r2SCAN+rVV10 run on C6H14O4N4S [C2/c, no. 15] finished: cell volume = 958.2 Å³, number of formula units Z = 4